DFT results

Q: What does PBEsol+U give for α-CoV$_{2}$O$_{6}$ (space group C2/m)?
A: The highest infrared-active longitudinal optical mode frequency is 941 cm⁻¹.

Task: estimate the DFT-r2SCAN result for the (001) surface of Ti2Mo2C3 (space group C2/m) (ending in Mo over C).
Answer: direction-averaged surface stress (tensile positive) 0.8 N/m

Q: What does DFT-r2SCAN give for BaNi$_{6}$As$_{2}$ (space group P4/mmm)?
A: The ΔH$_{f}$ is -0.34 eV atom⁻¹.

Q: What does r2SCAN+rVV10 give for Mn$_{2}$GeI$_{6}$ (space group P$\bar{3}$1m) (remark: not the ground state)?
A: The maximum spin magnetic moment on a single atom is 4.630 μ_B.